Calculated properties

Crystal & Symmetry & Theory & Result \\
\hline
Pd$_{7}$Ge & Fm-3m, #225 & r²SCAN & unit cell volume 474.6 Å³; number of atoms in the cell 32; volume per atom 14.83 Å³ \\
LaAcAg$_2$As$_4$ & Cm & r²SCAN & unit cell volume 379.4 Å³; number of atoms in the cell 16 \\
Ga$_{2}$In$_{3}$Sb$_{5}$ & R3m, #160 & LDA & unit cell volume (hexagonal axes) 941.5 Å³; number of formula units Z 3 \\
La2Ni2In & P4/mbm & r²SCAN & unit cell volume 225.5 Å³; number of formula units Z 2; volume per atom 22.55 Å³ \\
Cs2Zn3TeS3 & Cc & r2SCAN+rVV10 & unit cell volume 988.9 Å³; number of formula units Z 4 \\
PdPt$_{3}$Se$_{8}$ & R-3m, #166 & rev-vdW-DF2 & unit cell volume (hexagonal axes, Z = 3) 807.3 Å³ \\
ZnPdSr$_{2}$ & R3m, #160 & LDA & unit cell volume (hexagonal axes, 12 atoms) 361.6 Å³ \\
AuIn2 & I4/mcm & HSE12s & unit cell volume (12 atoms) 267.2 Å³ \\